Sr2NiNbO6 (space group I4/m) by HSE => calculated direct band gap 1.10 eV
Na3Fe(NH3)(CN)5·7H2O (space group P-1) by r²SCAN+rVV10 => mean Na Bader volume 8.6 Å^3, mean Fe Bader volume 7.9 Å^3, mean C Bader volume 10.1 Å^3, mean O Bader volume 19.7 Å^3, mean N Bader volume 18.6 Å^3, mean H Bader volume 2.3 Å^3
Ti3TaSn2C2 (space group P3m1) by r²SCAN => reflectance at 450 nm 47 %, reflectance at 550 nm 45 %, reflectance at 633 nm 45 %, reflectance at 650 nm 47 %
LiCePo2 (space group R-3m) by r²SCAN+rVV10 => E_f -1.25 eV atom⁻¹
Sr3Sc2Bi4 (space group C2/m) by r²SCAN+rVV10 => average electron effective mass 2.70 m_0
Y4PtS3 (space group Cmmm) by r²SCAN => optical absorption per unit volume of a small spherical particle in water between 400 and 700 nm 25 μm²/μm³, optical absorption per unit volume of a small spherical particle in water between 700 and 1350 nm 13 μm²/μm³
HfRuIr2 (space group P4/mmm) by HSE => calculated VBM–CBM gap 0.00 eV
amorphous In2O3, C on O's site by HSE (remark: this method missed its lab check; a learned potential made the glass) => site-to-site standard deviation of the vertical transition level (-2 → -1) relative to the valence band maximum 0.27 eV
Ca4Hf4O11 (space group Pm) by r²SCAN => largest squared electromechanical coupling factor for thickness-shear vibration 0.7 %, highest e_31,f under substrate clamping 0.38 C/m², energy-harvesting figure of merit FOM_max 0.51 GPa
Sr3In(BO3)3 (space group R-3) by r²SCAN => r.m.s. amplitude of thermal vibration of Sr along the c-axis at T = 298 K 0.081 angstrom, rms displacement of Sr perpendicular to c at 298 K 0.087 angstrom, r.m.s. amplitude of thermal vibration of In along the c-axis at T = 298 K 0.067 angstrom, rms displacement of In perpendicular to c at 298 K 0.071 angstrom, r.m.s. amplitude of thermal vibration of B along the c-axis at T = 298 K 0.074 angstrom, rms displacement of B perpendicular to c at 298 K 0.078 angstrom
Ti2MnSe3S3 (space group Cm) by PBEsol+DMFT => largest long-lived d-shell local moment in the paramagnetic state 3.053 μ_B, largest instantaneous d-shell moment m_inst 3.302 μ_B
tetragonal TaNi2 (112) on top of cubic Ra (110) by r²SCAN+rVV10 => ideal work of separation 2.36 J/m², smallest cross-interface atomic separation 3.16 angstrom, contact potential difference Φ(TaNi2) − Φ(Ra) 2.08 eV